DFT results

Task: estimate the DFT-r2SCAN result for Sc2AgC (space group R-3m).
Answer: field gradient Vzz (Sc) 1.73 ×10²¹ V/m², field gradient's asymmetry (Sc) 0.00, quadrupole coupling size (Sc) 9.20 MHz, highest NQR line (Sc) 1.97 MHz, field gradient Vzz (Ag) -0.26 ×10²¹ V/m² and field gradient's asymmetry (Ag) 0.00

Task: estimate the DFT-r2SCAN result for YAgZnF6 (space group P-31c).
Answer: field gradient Vzz (Ag) 2.01 ×10²¹ V/m², field gradient's asymmetry (Ag) 0.00, field gradient Vzz (Y) 8.61 ×10²¹ V/m², field gradient's asymmetry (Y) 0.00, field gradient Vzz (Zn) 1.46 ×10²¹ V/m² and field gradient's asymmetry (Zn) 0.00

Task: estimate the r2SCAN+rVV10 result for NaY2PaS6 (space group R3).
Answer: field gradient Vzz (Na) 0.35 ×10²¹ V/m², field gradient's asymmetry (Na) 0.00, quadrupole coupling size (Na) 0.885 MHz, highest NQR line (Na) 0.442 MHz, field gradient Vzz (Pa) -1.04 ×10²¹ V/m² and field gradient's asymmetry (Pa) 0.00

Q: What does DFT-r2SCAN give for LaYCo2Si4 (space group Amm2)?
A: The field gradient Vzz (La) is 5.14 ×10²¹ V/m², the field gradient's asymmetry (La) is 0.54, the quadrupole coupling size (La) is 25.6 MHz, the highest NQR line (La) is 5.32 MHz, the field gradient Vzz (Y) is 2.36 ×10²¹ V/m² and the field gradient's asymmetry (Y) is 0.37.

Q: What does DFT-r2SCAN give for Ti3CrCo2 (space group Cmmm)?
A: The field gradient Vzz (Cr) is -2.52 ×10²¹ V/m², the field gradient's asymmetry (Cr) is 0.27, the quadrupole coupling size (Cr) is 9.15 MHz, the highest NQR line (Cr) is 4.63 MHz, the field gradient Vzz (Co) is 1.36 ×10²¹ V/m² and the field gradient's asymmetry (Co) is 0.02.

Q: What does DFT-r2SCAN give for ScFeZn4 (space group F-43m)?
A: The field gradient Vzz (Zn) is -0.49 ×10²¹ V/m², the field gradient's asymmetry (Zn) is 0.60, the quadrupole coupling size (Zn) is 1.46 MHz and the highest NQR line (Zn) is 0.412 MHz.

Task: estimate the DFT-r2SCAN result for BiInSbO6 (space group P42nm).
Answer: field gradient Vzz (Bi) 11.9 ×10²¹ V/m², field gradient's asymmetry (Bi) 0.33, quadrupole coupling size (Bi) 121 MHz, highest NQR line (Bi) 20.0 MHz, field gradient Vzz (In) 6.78 ×10²¹ V/m² and field gradient's asymmetry (In) 0.01

Task: estimate the DFT-r2SCAN result for NiRhPt2 (space group Cmmm).
Answer: field gradient Vzz (Ni) -4.21 ×10²¹ V/m², field gradient's asymmetry (Ni) 0.70, quadrupole coupling size (Ni) 16.5 MHz, highest NQR line (Ni) 8.89 MHz and field gradient Vzz (Rh) 1.74 ×10²¹ V/m²

Task: estimate the DFT-r2SCAN result for Y2AuAl2 (space group P4/mbm).
Answer: field gradient Vzz (Y) -5.24 ×10²¹ V/m², field gradient's asymmetry (Y) 0.41, field gradient Vzz (Al) -2.18 ×10²¹ V/m², field gradient's asymmetry (Al) 0.18, quadrupole coupling size (Al) 7.72 MHz and highest NQR line (Al) 2.30 MHz

Task: estimate the DFT-r2SCAN result for elpasolite Cs2NaErF6.
Answer: field gradient Vzz (Cs) 0.00 ×10²¹ V/m², field gradient Vzz (Na) 0.00 ×10²¹ V/m², field gradient Vzz (Er) 0.00 ×10²¹ V/m², field gradient Vzz (F) 1.18 ×10²¹ V/m² and field gradient's asymmetry (F) 0.00

Task: estimate the r2SCAN+rVV10 result for C2H6AlBr3Te (space group Pbcm).
Answer: field gradient Vzz (Te) -50.9 ×10²¹ V/m² and field gradient's asymmetry (Te) 0.60

Q: What does DFT-r2SCAN give for Hf2NbZn2 (space group C2/m)?
A: The field gradient Vzz (Hf) is -11.4 ×10²¹ V/m², the field gradient's asymmetry (Hf) is 0.40, the quadrupole coupling size (Hf) is 930 MHz, the highest NQR line (Hf) is 196 MHz, the field gradient Vzz (Nb) is -11.2 ×10²¹ V/m² and the field gradient's asymmetry (Nb) is 0.14.

Task: estimate the DFT-r2SCAN result for Ba3Cu2 (space group P4/mbm).
Answer: field gradient Vzz (Cu) -2.33 ×10²¹ V/m², field gradient's asymmetry (Cu) 0.65, quadrupole coupling size (Cu) 12.4 MHz and highest NQR line (Cu) 6.62 MHz

Task: estimate the DFT-r2SCAN result for KBaGaF6 (space group P312).
Answer: field gradient Vzz (F) 9.00 ×10²¹ V/m² and field gradient's asymmetry (F) 0.17

Q: What does DFT-r2SCAN give for Sr2Ni2Ir (space group C2/c)?
A: The field gradient Vzz (Sr) is -4.80 ×10²¹ V/m², the field gradient's asymmetry (Sr) is 0.66, the quadrupole coupling size (Sr) is 35.4 MHz, the highest NQR line (Sr) is 5.68 MHz, the field gradient Vzz (Ni) is 3.32 ×10²¹ V/m² and the field gradient's asymmetry (Ni) is 0.72.

Task: estimate the r2SCAN+rVV10 result for Rb2KAmCl6 (space group R-3m).
Answer: field gradient Vzz (Rb) -0.196 ×10²¹ V/m², field gradient's asymmetry (Rb) 0.00, quadrupole coupling size (Rb) 0.633 MHz, highest NQR line (Rb) 0.317 MHz, field gradient Vzz (K) -1.72 ×10²¹ V/m² and field gradient's asymmetry (K) 0.00

Q: What does DFT-r2SCAN give for Nb6W5Fe (space group Immm)?
A: The field gradient Vzz (Fe) is 0.13 ×10²¹ V/m² and the field gradient's asymmetry (Fe) is 0.05.

Task: estimate the DFT-r2SCAN result for RbCO (space group I4/mmm).
Answer: field gradient Vzz (O) 16.3 ×10²¹ V/m², field gradient's asymmetry (O) 0.00, quadrupole coupling size (O) 10.1 MHz and highest NQR line (O) 3.03 MHz

Q: What does DFT-r2SCAN give for HfCrZn4 (space group F-43m)?
A: The field gradient Vzz (Hf) is 0.00 ×10²¹ V/m², the field gradient Vzz (Cr) is 0.00 ×10²¹ V/m², the field gradient Vzz (Zn) is 1.36 ×10²¹ V/m², the field gradient's asymmetry (Zn) is 0.00, the quadrupole coupling size (Zn) is 4.02 MHz and the highest NQR line (Zn) is 1.20 MHz.

Task: estimate the r2SCAN+rVV10 result for KCeSe2 (space group R-3m).
Answer: field gradient Vzz (K) -1.00 ×10²¹ V/m², field gradient's asymmetry (K) 0.00, quadrupole coupling size (K) 1.46 MHz, highest NQR line (K) 0.731 MHz, field gradient Vzz (Se) 0.50 ×10²¹ V/m² and field gradient's asymmetry (Se) 0.00

Q: What does DFT-r2SCAN give for HfZr3BN3 (space group Pm-3m)?
A: The field gradient Vzz (Hf) is 0.00 ×10²¹ V/m², the field gradient Vzz (Zr) is -9.39 ×10²¹ V/m², the field gradient's asymmetry (Zr) is 0.00, the quadrupole coupling size (Zr) is 40.0 MHz, the highest NQR line (Zr) is 12.0 MHz and the field gradient Vzz (B) is 0.00 ×10²¹ V/m².

Q: What does DFT-r2SCAN give for HfPtGa6 (space group R-3m)?
A: The field gradient Vzz (Hf) is 24.9 ×10²¹ V/m², the field gradient's asymmetry (Hf) is 0.00, the quadrupole coupling size (Hf) is 2031 MHz, the highest NQR line (Hf) is 435 MHz, the field gradient Vzz (Ga) is -13.9 ×10²¹ V/m² and the field gradient's asymmetry (Ga) is 0.30.

Task: estimate the r2SCAN+rVV10 result for CaZnPBr (space group R-3m).
Answer: field gradient Vzz (Ca) -0.005 ×10²¹ V/m², field gradient's asymmetry (Ca) 0.00, quadrupole coupling size (Ca) 0.0054 MHz, highest NQR line (Ca) 0.0012 MHz, field gradient Vzz (Zn) 0.84 ×10²¹ V/m² and field gradient's asymmetry (Zn) 0.00

Q: What does r2SCAN+rVV10 give for C11H18N2Sn (space group P-1)?
A: The field gradient Vzz (Sn) is 20.8 ×10²¹ V/m² and the field gradient's asymmetry (Sn) is 0.71.

Task: estimate the DFT-r2SCAN result for WPd2Pt3 (space group Cmmm).
Answer: field gradient Vzz (W) -2.46 ×10²¹ V/m², field gradient Vzz (Pd) -4.89 ×10²¹ V/m², field gradient's asymmetry (Pd) 0.58, quadrupole coupling size (Pd) 78.0 MHz and highest NQR line (Pd) 22.1 MHz

Q: What does DFT-r2SCAN give for Sr2CuAu4Ge3 (space group P-4m2)?
A: The field gradient Vzz (Sr) is -0.36 ×10²¹ V/m², the quadrupole coupling size (Sr) is 2.67 MHz, the highest NQR line (Sr) is 0.445 MHz, the field gradient Vzz (Cu) is 3.12 ×10²¹ V/m² and the field gradient's asymmetry (Cu) is 0.00.

Task: estimate the DFT-r2SCAN result for HfZrBiAs (space group P63mc).
Answer: field gradient Vzz (Hf) -5.15 ×10²¹ V/m², field gradient's asymmetry (Hf) 0.00, quadrupole coupling size (Hf) 420 MHz, highest NQR line (Hf) 89.9 MHz, field gradient Vzz (Zr) -1.78 ×10²¹ V/m² and field gradient's asymmetry (Zr) 0.00

Task: estimate the r2SCAN+rVV10 result for Rb3InBi2 (space group Ibam).
Answer: field gradient Vzz (In) 0.93 ×10²¹ V/m², field gradient's asymmetry (In) 0.93, quadrupole coupling size (In) 17.4 MHz, highest NQR line (In) 2.68 MHz, field gradient Vzz (Bi) -59.2 ×10²¹ V/m² and field gradient's asymmetry (Bi) 0.15

Task: estimate the r2SCAN+rVV10 result for Ba2Rh (space group P-3m1).
Answer: field gradient Vzz (Ba) 4.07 ×10²¹ V/m², field gradient's asymmetry (Ba) 0.00, quadrupole coupling size (Ba) 23.2 MHz, highest NQR line (Ba) 11.6 MHz, field gradient Vzz (Rh) -2.80 ×10²¹ V/m² and field gradient's asymmetry (Rh) 0.00

Q: What does DFT-r2SCAN give for Mg4Ag5In (space group P4/mmm)?
A: The field gradient Vzz (In) is -4.83 ×10²¹ V/m², the field gradient's asymmetry (In) is 0.00, the quadrupole coupling size (In) is 90.1 MHz and the highest NQR line (In) is 15.0 MHz.

Task: estimate the DFT-r2SCAN result for Ta2Cr3Mn (space group R-3m).
Answer: field gradient Vzz (Ta) -0.82 ×10²¹ V/m², field gradient's asymmetry (Ta) 0.81, quadrupole coupling size (Ta) 63.0 MHz, highest NQR line (Ta) 12.5 MHz, field gradient Vzz (Cr) 1.35 ×10²¹ V/m² and field gradient's asymmetry (Cr) 0.78

Task: estimate the DFT-r2SCAN result for Rb (space group I4/mmm).
Answer: field gradient Vzz (Rb) 0.00 ×10²¹ V/m²